{"compound": "YNi4As2", "space_group": "P42/mnm", "system": "(001) surface, 3.7 Å film", "method": "PBEsol", "density of states N(E) averaged over approximately E_F ± 0.2 eV [states/eV per atom]": 0.850}
{"compound": "Ta2B(101)/BaMg2As2(0001) stack", "method": "r2SCAN+rVV10 with HSE06 band edges", "remark": "this method failed a lab check: a barrier's change between two metals on one substrate", "φ_Bn [eV]": 0.175, "φ_Bp [eV]": 1.40}
{"compound": "W2O3(PO4)2", "space_group": "Pnma, no. 62", "system": "H interstitial (H(i))", "method": "r2SCAN with HSE06 band edges", "remark": "further charges may be stable", "no-phonon line energy for hole trapping by the defect in charge state 0 [eV]": 3.08, "Franck–Condon shift for hole capture at charge 0 [eV]": 0.64, "mean phonon energy ħω for hole capture at q = 0 [meV]": 111, "lower limit of the Huang-Rhys parameter for hole capture at q = 0": 5.8, "classical barrier for nonradiative hole capture in charge state 0 [eV]": 2.33, "luminescence band maximum for radiative capture of a hole by the defect with charge 0 [eV]": 2.44}
{"compound": "C12H16N6O10", "space_group": "P-1, no. 2", "method": "r2SCAN+rVV10", "effective mass of holes in a direction inclined at 7° to [1−10] [m0]": 3.2, "effective mass of holes in a direction inclined at 15° to [10−1] [m0]": 15, "effective mass of holes in a direction inclined at 31° to [111] [m0]": 43}
{"compound": "CsAuS3", "space_group": "C2/c, no. 15", "method": "r2SCAN+rVV10", "electric field gradient V_zz at Cs [×10²¹ V/m²]": 3.77, "(V_xx − V_yy)/V_zz at the Cs site": 0.02, "absolute value of the nuclear quadrupole coupling constant of cesium [MHz]": 0.313, "highest Cs NQR frequency [MHz]": 0.067}
{"compound": "La3GaSi2", "space_group": "Pnma, no. 62", "method": "r2SCAN", "largest sphere-integrated spin magnetic moment [μ_B]": 0.19, "average spin splitting in the highest 1 eV of occupied states [eV]": 0.017, "mean spin splitting ⟨ΔE_s⟩ of the empty bands (lowest 1 eV) [eV]": 0.024, "max. current spin polarization P_max [%]": 16, "stabilization energy of the best altermagnetic state over the best competing magnetic state [meV per magnetic atom]": 3.4}
{"compound": "ZnGa6Al12", "space_group": "R-3, no. 148", "method": "r2SCAN", "⟨q_Bader⟩(Zn) [e]": -0.96, "⟨q_Bader⟩(Ga) [e]": -0.62, "⟨q_Bader⟩(Al) [e]": 0.39}
{"compound": "CaAlH5", "space_group": "P21/c", "system": "holes", "method": "r2SCAN with spin–orbit coupling", "thermopower at 900 K for a doping level of 1e+18 cm⁻³ [uV/K]": 654, "thermopower at 900 K for a doping level of 1e+19 cm⁻³ [uV/K]": 456, "thermopower at 900 K for a doping level of 1e+20 cm⁻³ [uV/K]": 266, "thermopower at 900 K for a doping level of 1e+21 cm⁻³ [uV/K]": 113}
{"compound": "interface between Ti(0001) and FeSi-type CoSi(001)", "method": "r2SCAN+rVV10", "interlayer distance at the interface [Å]": 1.89}
{"compound": "La4Te2S3", "space_group": "Cmce, no. 64", "method": "r2SCAN+rVV10", "density of states at the Fermi level with spin-orbit coupling [per eV per atom]": 0.24}
{"compound": "Cu2ZrBr6", "space_group": "R-3, no. 148", "method": "r2SCAN+rVV10", "calculated direct gap E_g^dir [eV]": 1.64}
{"compound": "La3MgPd8", "space_group": "R3m, no. 160", "method": "r2SCAN", "imaginary part of the interband dielectric function at 0.5 eV": 68, "imaginary part of the interband dielectric function at 0.75 eV": 52, "imaginary part of the interband dielectric function at 1 eV": 39, "imaginary part of the interband dielectric function at 1.25 eV": 28, "imaginary part of the interband dielectric function at 1.5 eV": 28, "imaginary part of the interband dielectric function at 2 eV": 17}